Calculated properties

Formula  Space group  Method  Result
otavite (cadmium carbonate)  -  WC  unit-cell volume (hexagonal axes, 30 atoms) 341.4 Å³
In2GeTe  I-42d  r2SCANh  unit-cell volume (16 atoms) 519.4 Å³; volume per atom 32.46 Å³